Computed values

DFT (r2SCAN) run on GaSiCN in P3m1 finished: unit cell volume = 43.08 Å³, number of atoms in the cell = 4, volume per atom = 10.77 Å³